Simulation summary

Within DFT-r2SCAN, PbNd2Si2S8 in Cc is found to have a single-particle level of the hole polaron measured from the VBM of 1.16 eV and a self-trapping energy EST of a hole of 0.30 eV.

zircon LuVO4 was studied in DFT-r2SCAN, where its single-particle level of the hole polaron measured from the VBM equals 0.76 eV and its self-trapping energy EST of a hole equals 0.289 eV.

Y2HfO5 in Cmcm was studied in DFT-r2SCAN, where its single-particle level of the hole polaron measured from the VBM equals 2.02 eV and its self-trapping energy EST of a hole equals 0.698 eV.

Within DFT-r2SCAN, tuite (Ca3(PO4)2) is found to have a single-particle level of the hole polaron measured from the VBM of 2.54 eV, a self-trapping energy EST of a hole of 0.98 eV and a STH level depth on oxygen of 2.54 eV.